Calculated properties

1. trigonal CaSiTeO6 (P-31c, No. 163): hybrid DFT (HSE06) calculated min. direct gap 5.64 eV, calculated band-gap energy (incl. SOC) 5.51 eV, calculated lowest direct energy gap with spin–orbit effects 5.64 eV